Simulation summary

Crystal	Symmetry	System	Functional	Result
BaAl2Se2S2	Cccm	300 K	r²SCAN+rVV10	median free path of the heat carriers 22 nm; thermal-conductivity-weighted median phonon group velocity 2.0 km s⁻¹; median relaxation time τ of the heat carriers 12 ps
AgRhS2	P6_3/mmc	-	r2SCAN	energy spacing of the two uppermost valence bands 0.00 eV
PtN2S2	C2/m	S vacancy	r²SCAN+rVV10 with HSE06 band edges	(+/0) level relative to the valence band maximum 0.66 eV; (+/0) level's depth below the conduction band minimum 2.00 eV; (0/-) level relative to the valence band maximum 2.03 eV; (0/-) level's depth below the conduction band minimum 0.63 eV; (-/2-) level relative to the valence band maximum 2.56 eV; (-/2-) level's depth below the conduction band minimum 0.11 eV
ZnTe	-	tungsten in an interstitial position	r²SCAN+rVV10 with HSE06 band edges	(3+/2+) level relative to the valence band maximum 0.22 eV; (3+/2+) level's depth below the conduction band minimum 2.10 eV; (2+/+) level relative to the valence band maximum 0.77 eV; (2+/+) level's depth below the conduction band minimum 1.55 eV; (+/0) level relative to the valence band maximum 1.35 eV; (+/0) level's depth below the conduction band minimum 0.97 eV